Calculated properties

Crystal	Space group	System	Method	Remark	Result
hexagonal Ca₃In₃Pd₂	P-62m, No. 189	-	r²SCAN	-	imaginary part of the dielectric constant due to interband transitions at 3 eV 6.8; imaginary part of the dielectric constant due to interband transitions at 5 eV 3.8
monoclinic Cu₃InO₆Y₂	C2/m, No. 12	-	r2SCAN+D3(BJ)-ATM	-	atomic volume 15 Å^3/atom
Si–Al–O–N glass (24.3 at.% Si, 16.2 at.% Al, 32.7 at.% O and 26.8 at.% N)	-	-	r2SCAN with HSE06's shift	a learned potential made the glass	theoretical Tauc gap energy E_T 5.192 eV; n (λ = 633 nm) 1.807
rhombohedral Ba₃NaO₆Ta	R-3c, No. 167	Mg_Na defect	r2SCAN with HSE06 band edges	further charges may be stable	zero-phonon line energy E_ZPL for capture of a hole by the defect with charge 0 4.57 eV
Pb6CdSnSe8	P2/m	-	SevenNet-0 (machine-learned potential)	-	bulk modulus B_0 43 GPa
tetragonal Cs₃F₅Zn	I4/mcm, No. 140	-	r²SCAN	-	electron DOS mass m_de 0.53 m0; CB effective density of states at 300 K 9.6e+18 cm^-3; ΔE to next CB 1.02 eV; effective mass of a hole (m*_h) 3.0 m0; hole DOS effective mass 17 m0; N_v at 300 K 1.7e+21 cm^-3
rhombohedral FeNi₂O₆Ta	R3, No. 146	-	r2SCAN+U	-	elastic constant C11 325 GPa; elastic constant C12 149 GPa; elastic constant C13 139 GPa; elastic constant C33 296 GPa; elastic constant C44 79.2 GPa; elastic constant C14 5.7 GPa
monoclinic NaBr·2H₂O	P2₁/c, No. 14	-	r2SCAN+rVV10	-	rms displacement u_rms of Na along [100] at T = 298 K 0.186 Å; rms displacement of Na along the b axis at 298 K 0.164 Å; r.m.s. amplitude of thermal vibration of Na along the c-axis at T = 298 K 0.168 Å; rms displacement u_rms of O along [100] at T = 298 K 0.184 Å; rms displacement of O along the b axis at 298 K 0.183 Å; r.m.s. amplitude of thermal vibration of O along the c-axis at T = 298 K 0.186 Å
orthorhombic Ag₄As₄Ba₃	Immm, No. 71	-	r2SCAN+rVV10	-	⟨q_Bader⟩(Ba) 1.28 e; ⟨q_Bader⟩(Ag) -0.04 e; ⟨q_Bader⟩(As) -0.92 e
D022 InPd₃	-	-	r²SCAN	-	electronic density of states near the Fermi level (within about 0.2 eV) 0.365 states/eV per atom; average Fermi velocity 7.199 10⁵ m/s; intraband plasma frequency ω_p (isotropic average) 5.891 eV; intraband plasma frequency ω_p (E ∥ ab) 5.596 eV; Drude plasma energy ħω_p along the c axis 6.442 eV; product of resistivity and electron mean free path, averaged over directions 11.45 10⁻¹⁶ Ω m²
BiOCl on HgI2	-	-	r2SCAN+rVV10 with HSE06 band edges	this method failed a lab check: barrier for holes	hole barrier from HgI₂ into BiOCl 1.70 eV
SrIrAl	Pbcm	-	r²SCAN	-	imaginary part of the dielectric constant due to interband transitions at 3 eV 9.3; imaginary part of the dielectric constant due to interband transitions at 5 eV 4.8